Calculated properties

crystal, symmetry, system, method, chemical isomer shift of Ir relative to iridium metal [mm/s]
Ba3SrIr2O9, C2/c, 193Ir Mössbauer spectrum, r2SCAN meta-GGA, 0.13
trigonal H₆IrNaTl₂, #164, 193Ir Mössbauer spectrum, r2SCAN meta-GGA, 0.45
monoclinic AuIrTe₄, #10, 193Ir Mössbauer spectrum, r2SCAN+rVV10, -0.71
orthorhombic AlGa₂Hf₃Ir₂Ni, #38, 193Ir Mössbauer spectrum, r2SCAN meta-GGA, 1.37
orthorhombic Co₅IrMn₆, #71, 193Ir Mössbauer spectrum, r2SCAN meta-GGA, 1.37